Calculated properties

formula & symmetry & theory & remark & result \\
\hline
CaRu$_3$O$_{12}$ & R3c & r2SCAN & - & computed band gap 0.00 eV \\
Sr$_3$Lu$_4$O$_9$ & R32 & r2SCAN & - & shear modulus 57 GPa; Young's modulus 150 GPa \\
Tl$_2$MnCl$_2$F$_2$ & I4/mmm & r2SCAN+U+rVV10 & - & Neel temperature 20 K; mean field temperature 51 K; Curie Weiss temperature -55 K; magnon bandwidth 5.3 meV; fastest magnon speed 2.5 km/s \\
Ru$_2$AlAs & P4/mmm & r2SCAN & - & interband ε2 (0.5 eV) 27; interband ε2 (0.75 eV) 12; interband ε2 (1 eV) 8.6; interband ε2 (1.25 eV) 11; interband ε2 (1.5 eV) 15; interband ε2 (2 eV) 20 \\
rhombohedral PdCoO$_2$(01-12) deposited on monoclinic TaSe$_3$(001) & - & r2SCAN+rVV10 & - & work of separation 0.67 J/m²; shortest distance across 2.47 Å; contact potential -0.58 eV \\
KPd$_2$O$_3$ & R-3m & HSE06+SOC & - & undoped Seebeck coefficient with scattering by density of states (900 K) 691 μV/K \\
C$_{15}$H$_{18}$ClNO$_2$ & P2$_1$ & r2SCAN+rVV10 & - & mean Bader charge (C) 0.16 e; mean Bader charge (H) 0.08 e; mean Bader charge (O) -1.28 e; mean Bader charge (N) -1.08 e; mean Bader charge (Cl) -0.28 e \\
BaPdSnBi & Cmcm & r2SCAN+rVV10 & - & formation energy -0.80 eV per atom \\
Sc$_3$Ni & Cmcm & MACE-MPA-0 (machine-learned potential) & - & volume 20.5 Å³ per atom \\
wurtzite AlAs & P63mc & r2SCAN & - & largest longitudinal e 0.02 C/m²; largest longitudinal d 0.2 pC/N; largest shear d 0.4 pC/N; size of hydrostatic d 0.2 pC/N; largest longitudinal g 2.1 mV m/N; largest thickness coupling k2 0.0 % \\
CsLiPuBr$_5$ & C2/c & r2SCAN+rVV10 shifted to the HSE06 gap & - & onset of direct absorption at 1 per μm 3.42 eV; computed onset above band gap 0.11 eV; onset of direct absorption at 10 per μm 6.03 eV; direct absorption at 589 nm 0.00 per μm; efficiency of an ideal solar cell 0.5 μm thick by direct absorption 1.1 % \\
Ba$_3$MgSi$_2$ & Ibam & r2SCAN & without LO-TO splitting & highest zone-center phonon frequency 239 cm⁻¹ \\
antiperovskite La3AlN & Pm-3m & r2SCAN & - & density 5.73 g/cm³; energy above competing phases -65 meV/atom; cohesive energy 4.92 eV/atom; states at Fermi level 0.46 per eV per atom \\
Fe$_2$Rh$_3$Al & Cmmm & r2SCAN & - & elastic constant (C11) 349 GPa; elastic constant (C12) 132 GPa; elastic constant (C13) 158 GPa; elastic constant (C22) 357 GPa; elastic constant (C23) 153 GPa; elastic constant (C33) 327 GPa \\
Y$_5$Mg & P4/mmm & r2SCAN & - & colour CIELAB (L*) 76; colour CIELAB (a*) -1; colour CIELAB (b*) 1; colour CIELAB (C*) 2 \\
Sc2Se & P-3m1 & r2SCAN & - & resistivity times mean free path along worst axis 41.8 ×10⁻¹⁶ Ω m² \\